First-principles data

Task: estimate the harmonic phonons in HSE06 (as a correction to r²SCAN's) result for ZnCu2SiTe2S2 [C2].
Answer: HSE06 mean phonon frequency ⟨ω⟩ 186 1/cm, ZPE (HSE06) 34.6 meV atom⁻¹, lowest phonon frequency at cell-doubling wavevectors (HSE06, negative if imaginary) 51 1/cm, HSE06 maximum phonon frequency ω_max 499 1/cm and per-axis RMS thermal displacement of Zn atoms at 0 K from HSE06 0.04947 angstrom